Crystal, Symmetry, Functional, Result
monoclinic barium bismuthate, "C2/m, monoclinic", PBEsol, unit cell volume 327.7 Å³; number of formula units Z 4
AgInGeTeS3, "P1, triclinic", PET-OMat-S (machine-learned potential), unit cell volume (7 atoms) 195.9 Å³; volume per atom 27.98 Å³
BeCdGeSO3, P1, r2SCAN, unit cell volume 99.57 Å³; number of atoms in the cell 7
ordered Cd0.5Hg0.5S, "P2_1, monoclinic", MACE-MPA-0 (machine-learned potential), unit cell volume (16 atoms) 427.6 Å³; volume per atom 26.72 Å³